With r2SCAN, we obtain for CaSn(PO4)2 in P-3 a theoretical band gap Eg of 4.63 eV.
With HSE06, we obtain for a (100)-oriented surface of Mg3NF3 in Pm-3m (Mg2NF termination above MgF2, from the bulk band edges) an E_vac − E_VBM of 5.76 eV.
With r2SCAN, we obtain for Au2GeP3 in Pc a decomposition energy (negative if stable) of 31 meV/atom and a DOS at EF of 0.30 per eV per atom.
Calculations on Na2AgCaBr5 in Cmc21 with r2SCAN+rVV10 yield an energy above the convex hull of 47 meV/atom, a crystal binding energy relative to isolated atoms of 3.29 eV per atom and a calculated density of 3.77 g/cm3.
Calculations on In2O in I41/acd with r2SCAN yield an E_form of -0.82 eV per atom.
With r2SCAN with HSE06 band edges, we obtain for V_Cd in Mg2CdS3 in Fdd2 (remark: further charges may be stable) a ZPL of the conduction-band-to-defect transition (initial charge state -1) of 1.47 eV, a lattice reorganization energy λ (e⁻ capture, initial q = -1) of 0.60 eV, an average phonon energy ⟨ħω⟩ for electron trapping at a defect of charge -1 of 36 meV, a lower bound on the HR factor for electron capture at charge -1 of 16.7, a classical energy barrier to non-radiative electron capture by the defect in charge state -1 of 0.31 eV and a photoluminescence peak energy for radiative recombination of a conduction-band electron with the defect in charge state -1 of 0.87 eV.
Calculations on the (010) surface of V4W5 in C2/m (6.5 Å film) with HSE06 yield a theoretical band gap Eg of 0.00 eV.
Calculations on O_Cl (6-fold site) in ordered TlCl0.6Br0.4 in C2/m (16.7% O-doped) with TM yield a cell spin magnetic moment of 0.997 Bohr magnetons and a maximum local spin moment of 0.380 Bohr magnetons.
With r2SCAN, we obtain for a (100)-oriented surface of tetragonal Zn2TiO4 (a half-occupied layer of Zn termination above 2 O) an outward relaxation of surface Zn atoms relative to the slab center of -0.28 Å.
With r2SCAN+rVV10, we obtain for Rb2Y2HfS6 in C2/m an E_form of -2.09 eV per atom.
Calculations on Cs2HgPdF6 in I4/mmm with r2SCAN yield a ΔE(VB1–VB2) of 0.46 eV.
Calculations on HfTiTa4O8N4 in P21 with HSE06 yield an E_form of -2.47 eV per atom.
With MACE-MPA-0+D3(BJ) (machine-learned potential), we obtain for AuH4WNS4 in I-4 a frequency of the lowest Γ-point optical mode (negative values denote imaginary frequencies) of -160.5 cm^-1.
Calculations on NiSe3O9 in Cc with HSE06 yield a largest magnitude of the magnetisation integrated over one Ni-centred atomic sphere of 1.74 Bohr magnetons.
With r2SCAN, we obtain for La8RuIrPt2 in P2/m an average volume per atom of 33.1 Å3/atom.
Calculations on Pt3AgIn6 in P-3m1 with PBEsol yield an average volume per atom of 20.2 Å3/atom.
With r2SCAN, we obtain for monoclinic Ta6S (at 300 kelvin) a median MFP of heat-carrying phonons of 57 nm, a median velocity of the phonons responsible for heat conduction of 2.1 km/s and a median lifetime of heat-carrying phonons of 29 ps.
With r2SCAN+rVV10, we obtain for BaSn3S4 in Cm a calculated density of 4.92 g/cm3, a decomposition energy (negative if stable) of 39 meV/atom and a crystal binding energy relative to isolated atoms of 4.11 eV per atom.
With HSE06, we obtain for In4IBrCl2 in P2/m a theoretical band gap Eg of 1.33 eV.
Calculations on Mn2CoB2 in Cmmm with r2SCAN yield an intraband plasma frequency of 4.52 eV, a vF,rms of 4.61 ×10⁵ m/s, a ρλ of 11.8 ×10⁻¹⁶ Ω m², a minimum plasma frequency of 4.23 eV, a largest intraband plasma frequency of 4.87 eV and a ρλ product along the best axis of 10.5 ×10⁻¹⁶ Ω m².
With r2SCAN, we obtain for NiAu2O2 in R-3m an E_form of -0.57 eV per atom.
Calculations on Tl3HoEr2Te6 in C2/m with r2SCAN+rVV10 yield an E_form of -1.22 eV per atom.
Calculations on a (0001)-oriented surface of SrMgAu2Ga2 in P-3m1 (Sr termination above Ga) with r2SCAN yield a work function of 3.03 eV.
Calculations on GeTeS2 in Pbcm with r2SCAN+rVV10 yield a calculated density of 3.76 g/cm3, a decomposition energy (negative if stable) of 86 meV/atom, a crystal binding energy relative to isolated atoms of 3.39 eV per atom and a DOS at EF of 0.14 per eV per atom.